Simulation summary

PBEsol gives CaCuP (P63/mmc) a lowest q = 0 optical phonon frequency ν_opt (minus sign if imaginary) of 103.9 1/cm, a linear CTE α_avg (300 K) of 12.76 ppm/°C, a macroscopic Grüneisen parameter at 300 K of 1.371, a C_p(300 K) of 70.17 J/(mol K) and an entropy at 298.15 K of 88.14 J/(mol K).
PET-OMAD-S (machine-learned potential) predicts that InBiTe2 (R3m) has a lowest q = 0 optical phonon frequency ν_opt (minus sign if imaginary) of 48.77 1/cm, a linear CTE α_avg (300 K) of 18.21 ppm/°C, a macroscopic Grüneisen parameter at 300 K of 1.205, a C_p(300 K) of 100.68 J/(mol K) and an entropy at 298.15 K of 218.76 J/(mol K).
PET-OMAD-S (machine-learned potential) predicts that niobium digermanide (NbGe2) (I4/mmm) has a lowest q = 0 optical phonon frequency ν_opt (minus sign if imaginary) of 160.0 1/cm, a linear CTE α_avg (300 K) of 10.79 ppm/°C, a CTE perpendicular to c at 300 K of 8.206 ppm/°C, a linear thermal expansion coefficient parallel to the c axis at 300 K of 15.97 ppm/°C, a macroscopic Grüneisen parameter at 300 K of 1.820 and a C_p(300 K) of 72.09 J/(mol K).
PET-OMAD-S (machine-learned potential) predicts that ZrIrSb (F-43m) has a lowest q = 0 optical phonon frequency ν_opt (minus sign if imaginary) of 161.7 1/cm, a linear CTE α_avg (300 K) of 4.226 ppm/°C, a macroscopic Grüneisen parameter at 300 K of 1.056, a C_p(300 K) of 71.67 J/(mol K) and an entropy at 298.15 K of 106.62 J/(mol K).
PET-OMAD-S (machine-learned potential) predicts that delafossite silver aluminate (AgAlO2) (R-3m) has a lowest q = 0 optical phonon frequency ν_opt (minus sign if imaginary) of 97.25 1/cm, a linear CTE α_avg (300 K) of 7.589 ppm/°C, a CTE perpendicular to c at 300 K of 9.644 ppm/°C, a linear thermal expansion coefficient parallel to the c axis at 300 K of 3.480 ppm/°C, a macroscopic Grüneisen parameter at 300 K of 1.317 and a C_p(300 K) of 74.76 J/(mol K).
PBEsol gives ZrPtSi (Pnma) a lowest q = 0 optical phonon frequency ν_opt (minus sign if imaginary) of 80.64 1/cm, a linear CTE α_avg (300 K) of 7.503 ppm/°C, a macroscopic Grüneisen parameter at 300 K of 1.937, a C_p(300 K) of 68.40 J/(mol K) and an entropy at 298.15 K of 86.73 J/(mol K).
PET-OMAD-S (machine-learned potential) predicts that Al3BP4 (P-4m2) has a lowest q = 0 optical phonon frequency ν_opt (minus sign if imaginary) of 106.0 1/cm, a linear CTE α_avg (300 K) of 3.471 ppm/°C, a macroscopic Grüneisen parameter at 300 K of 0.546, a C_p(300 K) of 158.88 J/(mol K) and an entropy at 298.15 K of 154.08 J/(mol K).
PET-OMAD-S (machine-learned potential) gives CaPd5 (P6/mmm) a lowest q = 0 optical phonon frequency ν_opt (minus sign if imaginary) of 59.89 1/cm, a linear CTE α_avg (300 K) of 10.15 ppm/°C, a macroscopic Grüneisen parameter at 300 K of 1.803, a C_p(300 K) of 145.14 J/(mol K) and an entropy at 298.15 K of 221.52 J/(mol K).
PET-OMAD-S (machine-learned potential) predicts that CSi5 (P2/m) has a lowest q = 0 optical phonon frequency ν_opt (minus sign if imaginary) of 95.81 1/cm, a linear CTE α_avg (300 K) of 1.321 ppm/°C, a macroscopic Grüneisen parameter at 300 K of 0.223, a C_p(300 K) of 112.80 J/(mol K) and an entropy at 298.15 K of 108.42 J/(mol K).
PBEsol gives HfGeO4 (Pmmm) a lowest q = 0 optical phonon frequency ν_opt (minus sign if imaginary) of 65.07 1/cm, a linear CTE α_avg (300 K) of 3.805 ppm/°C, a macroscopic Grüneisen parameter at 300 K of 0.870, a C_p(300 K) of 113.46 J/(mol K) and an entropy at 298.15 K of 115.02 J/(mol K).
PET-OMAD-S (machine-learned potential) predicts that La3SnO (Pm-3m) has a lowest q = 0 optical phonon frequency ν_opt (minus sign if imaginary) of 76.82 1/cm, a linear CTE α_avg (300 K) of 12.44 ppm/°C, a macroscopic Grüneisen parameter at 300 K of 1.619, a C_p(300 K) of 121.25 J/(mol K) and an entropy at 298.15 K of 223.00 J/(mol K).
PBEsol predicts that CuPt-ordered In2AsSb has a lowest q = 0 optical phonon frequency ν_opt (minus sign if imaginary) of 35.55 1/cm, a linear CTE α_avg (300 K) of 5.788 ppm/°C, a macroscopic Grüneisen parameter at 300 K of 0.655, a C_p(300 K) of 96.40 J/(mol K) and an entropy at 298.15 K of 167.00 J/(mol K).
r2SCAN gives Ba2AuSb (Fm-3m) a lowest q = 0 optical phonon frequency ν_opt (minus sign if imaginary) of 40.19 1/cm, a linear CTE α_avg (300 K) of 20.32 ppm/°C, a macroscopic Grüneisen parameter at 300 K of 1.817, a C_p(300 K) of 102.08 J/(mol K) and an entropy at 298.15 K of 223.44 J/(mol K).
PET-OMAD-S (machine-learned potential) gives Ba2ScZrO6 (Fm-3m) a lowest q = 0 optical phonon frequency ν_opt (minus sign if imaginary) of 44.73 1/cm, a linear CTE α_avg (300 K) of 7.190 ppm/°C, a macroscopic Grüneisen parameter at 300 K of 1.181, a C_p(300 K) of 216.4 J/(mol K) and an entropy at 298.15 K of 270.2 J/(mol K).
r2SCAN gives YIn2AlN4 (I-4) a lowest q = 0 optical phonon frequency ν_opt (minus sign if imaginary) of 137.4 1/cm, a linear CTE α_avg (300 K) of 3.374 ppm/°C, a macroscopic Grüneisen parameter at 300 K of 0.714, a C_p(300 K) of 150.00 J/(mol K) and an entropy at 298.15 K of 154.00 J/(mol K).
r2SCAN gives KInS2 (R3m) a lowest q = 0 optical phonon frequency ν_opt (minus sign if imaginary) of 95.02 1/cm, a linear CTE α_avg (300 K) of 15.76 ppm/°C, a CTE perpendicular to c at 300 K of 13.79 ppm/°C, a linear thermal expansion coefficient parallel to the c axis at 300 K of 19.70 ppm/°C, a macroscopic Grüneisen parameter at 300 K of 1.450 and a C_p(300 K) of 95.52 J/(mol K).